AgCuIn2Te2Se2 (space group C2) was studied in HSE06+SOC, where its σ/τ (undoped, 600 K) equals 0.0048 ×10¹⁸ per Ω m s and its σ/τ (undoped, 900 K) equals 0.075 ×10¹⁸ per Ω m s.

In3AgSe5 (space group P1, No. 1) was studied in r²SCAN and r²SCAN+rVV10, where its maximum Pockels coefficient r_max equals 7.06 pm/V, its largest product of the cubed refractive index and the Pockels coefficient equals 149 pm/V and its max. EO figure of merit n³r/εr (εr parallel to the field) equals 13.2 pm/V.

Within r²SCAN, Cr2Ce2Si2C (space group C2/m, No. 12) is found to have a Ce 5d partial density of states at the Fermi level per eV per Ce atom of 0.41, a Ce 4f partial density of states at the Fermi level per eV per Ce atom of 1.56, a Cr 3d partial density of states at the Fermi level per eV per Cr atom of 0.43, a Si 3p partial density of states at the Fermi level per eV per Si atom of 0.15 and a C 2p partial density of states at the Fermi level per eV per C atom of 0.061.

TlScSe2O8 (space group P-3m1, No. 164) was studied in BLYP, where its computed band gap equals 2.4 eV.